DFT results

- monoclinic Nb3VIr4 (space group No. 10): r2SCAN energy above hull (E_hull) 40 meV atom⁻¹, cohesive energy of the solid 7.12 eV per atom, total density of states (TDOS) at E_F 0.71 per eV per atom, Sommerfeld parameter γ from the bare DOS at E_F 13.36 mJ/(mol K²), density ρ 14.82 g/cm³, formation energy per atom including spin-orbit coupling -0.557 eV per atom
- monoclinic AlCrW2O8 (space group No. 13): r2SCAN+U Cv (T = 50 K) 20 J/(mol K), Cv (T = 100 K) 66 J/(mol K), Cv (T = 200 K) 157 J/(mol K), Cv (T = 298 K) 212 J/(mol K), Cv (T = 600 K) 271 J/(mol K), Cv (T = 1000 K) 289 J/(mol K)
- tetragonal Ca2Pd3AgAl4 (space group No. 115): r2SCAN energy above hull (E_hull) 76 meV atom⁻¹, cohesive energy of the solid 4.03 eV per atom, total density of states (TDOS) at E_F 0.48 per eV per atom, Sommerfeld parameter γ from the bare DOS at E_F 11.2 mJ/(mol K²), density ρ 5.29 g/cm³
- monoclinic Sc4Zr2Sn3C3 (space group No. 15): r2SCAN energy above hull (E_hull) 3 meV atom⁻¹, cohesive energy of the solid 5.84 eV per atom, total density of states (TDOS) at E_F 0.30 per eV per atom, Sommerfeld parameter γ from the bare DOS at E_F 8.4 mJ/(mol K²), density ρ 5.75 g/cm³, formation energy per atom including spin-orbit coupling -0.830 eV per atom
- monoclinic Co2Ni3Pd3 (space group No. 10): PBEsol+DMFT Sommerfeld coefficient γ 184.24 mJ/(mol K²)
- cubic ScRhPtAl (space group No. 216): r2SCAN energy above hull (E_hull) 96 meV atom⁻¹, cohesive energy of the solid 5.83 eV per atom, total density of states (TDOS) at E_F 0.69 per eV per atom, Sommerfeld parameter γ from the bare DOS at E_F 6.48 mJ/(mol K²), density ρ 9.99 g/cm³, formation energy per atom including spin-orbit coupling -1.135 eV per atom
- monoclinic Na2VS2F (space group No. 12), at 8 GPa: PBEsol+DMFT Sommerfeld coefficient γ 5.718 mJ/(mol K²)
- monoclinic AgSn5Te6 (space group No. 12): r2SCAN+rVV10 energy above hull (E_hull) 13 meV atom⁻¹, cohesive energy of the solid 3.21 eV per atom, total density of states (TDOS) at E_F 0.42 per eV per atom, Sommerfeld parameter γ from the bare DOS at E_F 11.8 mJ/(mol K²), density ρ 6.74 g/cm³, formation energy per atom including spin-orbit coupling -0.235 eV per atom
- rhombohedral NiAu (space group No. 166): PBEsol+DMFT Sommerfeld coefficient γ 23.26 mJ/(mol K²)
- monoclinic Pd2AuGaO5 (space group No. 11): PET-MAD, harmonic, at constant volume, on a structure that the potential relaxed and DFT didn't harmonic heat capacity at 298 K by a learned potential 170.1 J/(mol K)
- cubic Ca3GaO (space group No. 221): PBEsol minimum optical phonon frequency ω_min at the Γ point (imaginary modes negative) 117.2 cm^-1, mean coefficient of linear thermal expansion at room temperature 15.32 ×10⁻⁶ K⁻¹, Grüneisen parameter at room temperature 1.388, heat capacity C_p at room temperature 119.95 J/(mol K), S(298.15 K) 163.65 J/(mol K)
- rhombohedral Au2InGe (space group No. 166): r2SCAN energy above hull (E_hull) 111 meV atom⁻¹, cohesive energy of the solid 3.31 eV per atom, total density of states (TDOS) at E_F 0.40 per eV per atom, Sommerfeld parameter γ from the bare DOS at E_F 3.72 mJ/(mol K²), density ρ 11.52 g/cm³, formation energy per atom including spin-orbit coupling -0.030 eV per atom
- Pd3Pt4Ag2 (space group P3m1): r2SCAN energy above hull (E_hull) 74 meV atom⁻¹, cohesive energy of the solid 4.51 eV per atom, total density of states (TDOS) at E_F 1.02 per eV per atom, Sommerfeld parameter γ from the bare DOS at E_F 21.60 mJ/(mol K²), density ρ 15.45 g/cm³
- tetragonal Ti2Co3Ni2Al3 (space group No. 99), +4.5% uniaxial strain along [100]: PBEsol+DMFT Sommerfeld coefficient γ 24.61 mJ/(mol K²)
- a-GeSbTeS (atomic ratio Ge:Sb:Te:S = 5:18:19:58): r2SCAN+rVV10 (remark: a learned potential made the glass) vibrational entropy at room temperature 4.57 k_B per atom, phonon zero-point energy 32.3 meV atom⁻¹
- monoclinic In6Ga2Bi (space group No. 12): r2SCAN cohesive energy of the solid 2.42 eV per atom, total density of states (TDOS) at E_F 0.41 per eV per atom, Sommerfeld parameter γ from the bare DOS at E_F 8.64 mJ/(mol K²), density ρ 7.39 g/cm³, formation energy per atom including spin-orbit coupling 0.066 eV per atom
- hexagonal Mg3Ni2RhIn3 (space group No. 189): r2SCAN energy above hull (E_hull) 106 meV atom⁻¹, cohesive energy of the solid 3.22 eV per atom, total density of states (TDOS) at E_F 0.45 per eV per atom, Sommerfeld parameter γ from the bare DOS at E_F 9.54 mJ/(mol K²), density ρ 6.92 g/cm³
- Sr3GeTe4 (space group Pmn21): r2SCAN+rVV10 Cv (T = 50 K) 110.4 J/(mol K), Cv (T = 100 K) 167.2 J/(mol K), Cv (T = 200 K) 190.4 J/(mol K), Cv (T = 298 K) 195.2 J/(mol K), Cv (T = 600 K) 198.4 J/(mol K), Cv (T = 1000 K) 199.2 J/(mol K)
- hexagonal ZrVB4 (space group No. 191), 2 + 2 superlattice: PBEsol+DMFT Sommerfeld coefficient γ 3.858 mJ/(mol K²)
- Mg2CdO3 (space group P-3m1): r2SCAN S_vib at 50 K 4.2 J/(mol K), S_vib at 100 K 21.0 J/(mol K), S_vib at 200 K 68.4 J/(mol K), S_vib at 298 K 111.0 J/(mol K), S_vib at 600 K 204.0 J/(mol K), S_vib at 1000 K 277.2 J/(mol K)
- tetragonal ordered Ta0.25Nb0.75C (space group No. 139): PBEsol+DMFT Sommerfeld coefficient γ 1.724 mJ/(mol K²)
- a-Hf20.9Mg18.6O60.5: r2SCAN+rVV10 (remark: a learned potential made the glass) vibrational entropy at room temperature 2.26 k_B per atom, phonon zero-point energy 69.2 meV atom⁻¹
- La2Rh3Si5 (space group Ibam): r2SCAN Cv (T = 50 K) 54 J/(mol K), Cv (T = 100 K) 132 J/(mol K), Cv (T = 200 K) 204 J/(mol K), Cv (T = 298 K) 227 J/(mol K), Cv (T = 600 K) 243 J/(mol K), Cv (T = 1000 K) 247 J/(mol K)
- MnRhS4 (space group P21/c): r2SCAN energy above hull (E_hull) 102 meV atom⁻¹, cohesive energy of the solid 4.00 eV per atom, total density of states (TDOS) at E_F 0.015 per eV per atom, Sommerfeld parameter γ from the bare DOS at E_F 0.24 mJ/(mol K²), density ρ 5.57 g/cm³
- Sr2PdIn6 (space group P-3m1): r2SCAN energy above hull (E_hull) 77 meV atom⁻¹, cohesive energy of the solid 2.95 eV per atom, total density of states (TDOS) at E_F 0.47 per eV per atom, Sommerfeld parameter γ from the bare DOS at E_F 9.90 mJ/(mol K²), density ρ 6.80 g/cm³
- orthorhombic TiSi (titanium monosilicide) (space group No. 65), +0.5% uniaxial strain along [001]: PBEsol+DMFT Sommerfeld coefficient γ 2.884 mJ/(mol K²)
- CoAg2CuIn2 (space group P3m1): PBEsol+DMFT Sommerfeld coefficient γ 60.84 mJ/(mol K²)
- monoclinic Mg2Ru3Ga5 (space group No. 15): r2SCAN energy above hull (E_hull) 79 meV atom⁻¹, cohesive energy of the solid 3.94 eV per atom, total density of states (TDOS) at E_F 0.37 per eV per atom, Sommerfeld parameter γ from the bare DOS at E_F 8.7 mJ/(mol K²), density ρ 7.54 g/cm³
- Rh2Co, (0001) film, about 13 Å thick ({111} on the underlying cubic axes), with Ag for the outermost Rh: PBEsol+DMFT Sommerfeld coefficient γ 30.42 mJ/(mol K²)
- Cu3Au-type PtNi3: PBEsol+DMFT Sommerfeld coefficient γ 40.48 mJ/(mol K²)
- monoclinic MgSb2Se4 (space group No. 12): r2SCAN+rVV10 Cv (T = 50 K) 70.7 J/(mol K), Cv (T = 100 K) 126.7 J/(mol K), Cv (T = 200 K) 159.6 J/(mol K), Cv (T = 298 K) 167.3 J/(mol K), Cv (T = 600 K) 172.9 J/(mol K), Cv (T = 1000 K) 173.6 J/(mol K)
- MgAs2O6 (space group P-31m): PBEsol minimum optical phonon frequency ω_min at the Γ point (imaginary modes negative) 187.3 cm^-1, mean coefficient of linear thermal expansion at room temperature 8.453 ×10⁻⁶ K⁻¹, linear thermal expansion coefficient perpendicular to the c axis at room temperature 5.607 ×10⁻⁶ K⁻¹, α_c at room temperature 14.14 ×10⁻⁶ K⁻¹, Grüneisen parameter at room temperature 1.175, heat capacity C_p at room temperature 156.15 J/(mol K)